Computed values

When Sc3SbTe3 [P2_1/m] is calculated with r²SCAN+rVV10, the modulus of rigidity (G) is 29 GPa and the elastic modulus is 72 GPa.
When PrTe2Se [Cmcm] is calculated with r²SCAN+rVV10, the modulus of rigidity (G) is 26.1 GPa, the elastic modulus is 66.2 GPa, the Poisson's ratio is 0.27, the D_calc is 6.70 g cm⁻³, the B is 41.7 GPa and the A^U is 2.3.
We ran DFT (r2SCAN) on Ba4Pt3O9 [P1] and found that its modulus of rigidity (G) is 41.2 GPa, its elastic modulus is 109 GPa, its Poisson's ratio is 0.32, its D_calc is 8.33 g cm⁻³, its B is 99.7 GPa and its A^U is 0.27.
When Nb4Zr3N8 [Cm] is calculated with DFT (r2SCAN), the modulus of rigidity (G) is 165 GPa and the elastic modulus is 410 GPa.